| Crystal | Symmetry | Method | Result |
|---|---|---|---|
| tetragonal Hf<sub>4</sub>TaN<sub>5</sub> | I4/mmm, No. 139 | PET-MAD-S 1.6 (machine-learned potential) | unit cell volume (Z = 2) 228.8 Å³ |
| orthorhombic germanium dichloride | Pnma, No. 62 | rev-vdW-DF2 | volume of the conventional unit cell (12 atoms) 298.8 Å³; volume per atom 24.90 Å³ |